Computed values

crystal & symmetry & method & result \\
\hline
Y$_{3}$NbFe$_{8}$ & R3m & DFT-r2SCAN & unit cell volume (hexagonal axes, Z = 3) 571.0 Å³; volume per atom 15.86 Å³ \\
Cu2O(SO4) & C2/c & DFT-HSE06 & unit cell volume 348.8 Å³; number of formula units Z 4 \\
AlGe$_{5}$ & R$\bar{3}$m & DFT-r2SCAN & unit cell volume (hexagonal axes, Z = 6) 818.3 Å³ \\
Sc$_{2}$GaC & P6$_{3}$/mmc & r2SCAN+SOC & unit cell volume (Z = 2) 138.0 Å³ \\
YSeF & P63mc & SCAN & unit cell volume (6 atoms) 124.9 Å³ \\
Rb2ZrClI2Br3 & Fmm2 & B3PW91 & unit cell volume (36 atoms) 1452 Å³ \\
Ti$_{2}$NbCN$_{2}$ & P3m1 & MACE-MPA-0 (machine-learned potential) & unit cell volume 61.01 Å³; number of atoms in the cell 6; volume per atom 10.17 Å³ \\
PtNiCu$_{2}$ & R3m & MACE-MPA-0 (machine-learned potential) & unit cell volume (hexagonal axes) 155.1 Å³; number of formula units Z 3 \\
SrScAg$_{2}$Ga$_{2}$ & P$\bar{3}$m1 & r2SCAN+rVV10 & unit cell volume (6 atoms) 130.8 Å³ \\
CsLuCdTe3 & Cmcm & DFT-PBE & unit cell volume (Z = 4) 921.6 Å³; volume per atom 38.40 Å³ \\
ordered Sn$_{0.25}$Si$_{0.75}$ & P$\bar{4}$m2 & revTPSS & unit cell volume 93.69 Å³; number of atoms in the cell 4 \\
In$_{2}$Se$_{2}$S & Cm & HSE06+D3(BJ) & unit cell volume 499.3 Å³; number of atoms in the cell 20 \\
CdI2-type CoBr$_{2}$ & - & rev-vdW-DF2 & unit cell volume 71.15 Å³; number of atoms in the cell 3 \\
Ga$_{2}$CO & I$\bar{4}$2d & DFT-HSE06 & unit cell volume 194.6 Å³; number of atoms in the cell 16 \\
CoAlCu & I4mm & DFT-PBEsol & unit cell volume (Z = 2) 69.10 Å³ \\
HfCrRuAl & F$\bar{4}$3m & DFT-PBEsol & unit cell volume (Z = 4) 240.6 Å³ \\